Simulation summary

[r2SCAN] TlGaSe2 [#119]: magnetic moment = 0.00 μB per atom
[r2SCAN] Zr2Ir [#140]: magnetic moment = 0.00 μB per atom
[r2SCAN] YbPdH3 [#221]: magnetic moment = 0.00 μB per atom
[PBE+U] Li2CoF4 [#12]: magnetic moment = 0.00 μB per atom
[r2SCAN] RuRh5IrB3 [#36]: magnetic moment = 0.00 μB per atom
[r2SCAN+rVV10] zincblende MnSe: magnetic moment = 0.00 μB per atom
[r2SCAN] CaGa2SbH2 [#1]: magnetic moment = 0.00 μB per atom
[HSE06] antifluorite Na2Te: magnetic moment = 0.00 μB per atom
[r2SCAN] MgMnNi2Si2 [#11]: magnetic moment = 0.00 μB per atom
[r2SCAN+rVV10] AgPb2InS4 [#12]: magnetic moment = 0.00 μB per atom
[r2SCAN+rVV10] CsPbClF2 [#8]: magnetic moment = 0.00 μB per atom
[PBEsol] LiCaPd2H6 [Fm-3m]: magnetic moment = 0.00 μB per atom